molybdenum fluoride MoF$_3$ (R-3c) by r2SCAN+U → FM stabilisation energy with both spin configurations on a common structure -14.1 meV per magnetic atom, change in E$_{AFM}$ − E$_{FM}$ per 1% volume expansion -1.32 meV per magnetic atom, volume change on going from antiparallel to parallel spin order -1.60 %, moment magnitude with parallel spin alignment relative to that with antiparallel alignment 1.02, fraction of the energy advantage of antiparallel over parallel spins lost on a 1% increase in volume -9.4 %, energy difference E$_{FM}$ − E$_{AFM}$ at the same geometry 14 meV per magnetic atom
bismuth chromium oxide BiCrO$_3$ (R3c) by r2SCAN+U → FM stabilisation energy with both spin configurations on a common structure -20.8 meV per magnetic atom, change in E$_{AFM}$ − E$_{FM}$ per 1% volume expansion 1.70 meV per magnetic atom, volume change on going from antiparallel to parallel spin order 0.33 %, moment magnitude with parallel spin alignment relative to that with antiparallel alignment 1.01, fraction of the energy advantage of antiparallel over parallel spins lost on a 1% increase in volume 8.2 %, energy difference E$_{FM}$ − E$_{AFM}$ at the same geometry 21 meV per magnetic atom
nickel manganese fluoride NiMnF$_6$ (P-31c) by r2SCAN+U → FM stabilisation energy with both spin configurations on a common structure 6.6 meV per magnetic atom, change in E$_{AFM}$ − E$_{FM}$ per 1% volume expansion 0.61 meV per magnetic atom, volume change on going from antiparallel to parallel spin order 0.37 %, moment magnitude with parallel spin alignment relative to that with antiparallel alignment 1.01, magnitude of the change in the energy difference between parallel and antiparallel spin configurations on 1% volume expansion 0.61 meV per magnetic atom, magnitude of the critical volume strain for the energy crossover of the two magnetic orderings 9.5 %
FePd$_3$ intermetallic (I4/mmm) by DFT (r2SCAN) → FM stabilisation energy with both spin configurations on a common structure 125.6 meV per magnetic atom, change in E$_{AFM}$ − E$_{FM}$ per 1% volume expansion -2.14 meV per magnetic atom, volume change on going from antiparallel to parallel spin order -0.32 %, moment magnitude with parallel spin alignment relative to that with antiparallel alignment 1.15
titanium vanadium chloride TiVCl$_6$ (R-3) by r2SCAN+U → FM stabilisation energy with both spin configurations on a common structure 6.3 meV per magnetic atom, change in E$_{AFM}$ − E$_{FM}$ per 1% volume expansion -0.39 meV per magnetic atom, volume change on going from antiparallel to parallel spin order -0.11 %, moment magnitude with parallel spin alignment relative to that with antiparallel alignment 1.05
NiReF6 (I4/m) by r2SCAN+U → FM stabilisation energy with both spin configurations on a common structure -8.7 meV per magnetic atom, change in E$_{AFM}$ − E$_{FM}$ per 1% volume expansion 1.69 meV per magnetic atom, volume change on going from antiparallel to parallel spin order 0.76 %, moment magnitude with parallel spin alignment relative to that with antiparallel alignment 1.01, magnitude of the change in the energy difference between parallel and antiparallel spin configurations on 1% volume expansion 1.69 meV per magnetic atom, magnitude of the critical volume strain for the energy crossover of the two magnetic orderings 4.2 %